ZnBeO2 (space group Pmc21, No. 26); r²SCAN; density: 4.87 g/cm³; cohesive energy: 4.98 eV/atom
ordered La3In0.75Ga0.25 (space group P4/mmm, No. 123); r²SCAN; density: 6.73 g/cm³
Cu2CdSiSe4 (space group Pmn21, No. 31); r2SCAN+rVV10; density: 5.48 g/cm³; energy above competing phases: -1 meV/atom; cohesive energy: 3.61 eV/atom
LaGaBi2 (space group P6/mmm, No. 191); r2SCAN+rVV10; density: 8.90 g/cm³; energy above competing phases: -16 meV/atom; cohesive energy: 3.78 eV/atom; states at Fermi level: 0.26 per eV per atom
Sr6N3ClF2 (space group P-3m1, No. 164); r²SCAN; density: 4.40 g/cm³; energy above competing phases: 3 meV/atom; cohesive energy: 4.29 eV/atom
Cs2NaInF6 (space group Fm-3m); r²SCAN; density: 4.90 g/cm³; energy above competing phases: -42 meV/atom; cohesive energy: 4.03 eV/atom [experimental value: density 4.87 g/cm³ (K2NaCrF6 type, X-ray density)]
Mg2InNbO6 (space group R3, No. 146); GGA-PBEsol; density: 5.223 g/cm³; mean distance to the nearest neighbour: 1.993 Å; lattice constant a: 5.246 Å; lattice constant c: 14.10 Å; mean distance from the In site to its 3 nearest neighbours: 2.088 Å
a-Ta0.51Zr0.49O2.25; r2SCAN+rVV10 (remark: a learned potential made the glass); density: 6.881 g/cm³; Young's modulus: 114.930 GPa; mean coordination of the cations: 6.234; mean bond length: 2.058 Å; formation energy: -3.325 eV/atom
amorphous Ta38Nb30Zr22Y10 oxide; r2SCAN+rVV10 (remark: a learned potential made the glass); density: 5.94 g/cm³
KMnFe4O8 (space group P21/c, No. 14); r2SCAN+U; density: 4.31 g/cm³; energy above competing phases: 60 meV/atom
PtAg3 (space group I4/mmm); r²SCAN; density: 12.93 g/cm³; cohesive energy: 3.58 eV/atom; states at Fermi level: 0.26 per eV per atom
CaNiMoO6 (space group P-1, No. 2); r2SCAN+U; density: 4.31 g/cm³; energy above competing phases: 189 meV/atom